Simulation summary

calcium zirconium oxide (CaZr$_{3}$O) (Cmcm, #63); r2SCAN; unit cell volume (20 atoms): 416.0 Å³
orthorhombic cobalt diselenide (Pnnm, #58); LDA; unit-cell volume (Z = 2): 96.10 Å³